First-principles data

intermetallic TaNiIrAl (space group I-4m2) by DFT (r2SCAN) -> abs(m$_{spin}$) on Ni (SOC) 0.66 Bohr magnetons, total m$_s$ (with SOC) 1.00 μB per formula unit
iron indium tin oxide FeIn$_2$SnO$_6$ (space group P1) by r2SCAN+U -> abs(m$_{spin}$) on Fe (SOC) 3.42 Bohr magnetons
RbRuOsO6 (space group Imma) by DFT (r2SCAN) -> abs(m$_{spin}$) on Ru (SOC) 1.14 Bohr magnetons, abs(m$_{spin}$) on Os (SOC) 0.45 Bohr magnetons